We ran DFT-PBEsol on Ca2AlCrF10 (space group P-1) and found that its cell volume is 189.5 Å³ and its number of atoms in the cell is 14.

We ran DFT-PBE on Ta2Nb4C3 (space group P-3m1) and found that its unit cell volume (Z = 1) is 126.9 Å³.

We ran DFT-r2SCAN on Cu6InGe (space group Pmm2) and found that its unit cell volume is 104.6 Å³ and its number of formula units Z is 1.

We ran DFT-HSE06 on Sc2Ga4O9 (space group C2/m) and found that its conventional cell volume is 682.8 Å³ and its number of atoms in the cell is 60.

We ran PBEsol+D3(BJ) on KAlSiO4 (space group I-4) and found that its unit cell volume is 211.5 Å³ and its number of formula units Z is 2.

When CoFePtNi9 (space group P4mm) is calculated with DFT-PBE, the volume of the unit cell (12 atoms) is 136.9 Å³ and the volume per atom is 11.41 Å³.

When Ru2TiSi (space group Fm-3m) is calculated with optB86b-vdW, the volume of the conventional unit cell (Z = 4) is 212.8 Å³ and the volume per atom is 13.30 Å³.

We ran DFT (LDA) on TaSiAs (space group P4/nmm) and found that its unit cell volume is 93.77 Å³, its number of atoms in the cell is 6 and its volume per atom is 15.63 Å³.